Simulation summary

When a neutral vacancy on the cadmium sublattice (site 1 of 3) in Cd3PbS4 (space group Pm) (supercell size: 32 atoms) is calculated with PBEsol (remark: doubtful: the moment doesn't fit the electron count, so bands are partly filled on this k-mesh), the cell spin magnetic moment is 1.88 Bohr magnetons and the maximum spin magnetic moment on a single atom is 0.402 Bohr magnetons.

When a gold dopant on a cadmium site (site 5 of 5) in Cd5Se5TeZn (space group Pmm2) (1 in every 10 substituted) is calculated with PBEsol (remark: doubtful), the cell spin magnetic moment is 0.392 Bohr magnetons and the maximum spin magnetic moment on a single atom is 0.093 Bohr magnetons.

When an antimony dopant on a tungsten site (site 2 of 2) in S5Se3V2W2 (space group P3m1) (1 in every 6 substituted) is calculated with HSE06+D3(BJ), the cell spin magnetic moment is 6.133 Bohr magnetons and the maximum spin magnetic moment on a single atom is 1.244 Bohr magnetons.

We ran r2SCAN on V substituting for Hf (site 2 of 2) in Hf3Pd4Bi2Sb2 (space group Fmm2) (1 in 9) and found that its cell spin magnetic moment is 1 Bohr magnetons and its maximum spin magnetic moment on a single atom is 1.998 Bohr magnetons.

We ran r2SCAN on a neutral vacancy on the aluminum sublattice in AlGaSSe2 (space group Cc) (supercell size: 30 atoms) and found that its cell spin magnetic moment is 1 Bohr magnetons and its maximum spin magnetic moment on a single atom is 0.322 Bohr magnetons.

When Sb substituting for S (site 6 of 6) in Cd4Hg3S6Se (space group P1) (1 in 12) is calculated with LDA (remark: doubtful), the cell spin magnetic moment is 0.000 Bohr magnetons and the maximum spin magnetic moment on a single atom is 0.000 Bohr magnetons.

When a neutral vacancy on the oxygen sublattice (3-fold site) in cesium diuranate (space group C2/m) (supercell size: 33 atoms) is calculated with r2SCAN (remark: doubtful), the cell spin magnetic moment is 2 Bohr magnetons.

When a neutral Cu-on-Li antisite in LiSr2CuO4 (space group P4/mmm) (32-atom cell) is calculated with PBEsol+SOC (remark: doubtful), the cell spin magnetic moment is 0.222 Bohr magnetons, the maximum spin magnetic moment on a single atom is 0.081 Bohr magnetons and the largest orbital moment magnitude on any atom is 0.018 Bohr magnetons.

When a magnesium dopant on a germanium site in cristobalite-like germanium diselenide (space group I-42d) (dopant: Mg, 10%) is calculated with PBEsol (remark: doubtful: the moment doesn't fit the electron count, so bands are partly filled on this k-mesh), the cell spin magnetic moment is 1.19 Bohr magnetons and the maximum spin magnetic moment on a single atom is 0.093 Bohr magnetons.

When As substituting for S (next to 1 Cr, 2 Ga and 1 Mg) in MgCrGaS4 (space group Imma) (1 in 16) is calculated with PBEsol (remark: doubtful), the cell spin magnetic moment is 11 Bohr magnetons.

We ran r2SCAN on a neutral vacancy on the aluminum sublattice (8-fold site) in Al4NiRh5 (space group P4/mmm) (supercell size: 40 atoms) (remark: doubtful) and found that its cell spin magnetic moment is 7.532 Bohr magnetons.

When an oxygen dopant on a nitrogen site in manganese carbodiimide (space group R-3m) (1 in every 16 substituted) is calculated with PBEsol (remark: doubtful), the cell spin magnetic moment is 0.093 Bohr magnetons and the maximum spin magnetic moment on a single atom is 4.039 Bohr magnetons.

When O substituting for N (site 1 of 3) in NaC4N3 (space group P-1) (1 in 18) is calculated with AM05, the cell spin magnetic moment is 1 Bohr magnetons and the maximum spin magnetic moment on a single atom is 0.301 Bohr magnetons.

We ran PBEsol on Fe substituting for Co in HCoOCl (space group P63mc) (25% Fe) and found that its cell spin magnetic moment is 13 Bohr magnetons and its maximum spin magnetic moment on a single atom is 3.500 Bohr magnetons.

When a silicon dopant on an indium site in wolframite indium niobate (1 in every 4 substituted) is calculated with r2SCAN, the cell spin magnetic moment is 1 Bohr magnetons and the maximum spin magnetic moment on a single atom is 0.395 Bohr magnetons.